Computed values

crystal & space group & theory & remark & result \\
\hline
BaNiC & I4/mmm & r²SCAN & - & ΔH$_f$ 0.0 eV atom⁻¹ \\
Nd2Zr2O5S2 & I4/mmm & r²SCAN & 4f levels left out & convex hull distance ΔE$_{hull}$ 0.0 meV atom⁻¹; density 5.31 g cm⁻³ \\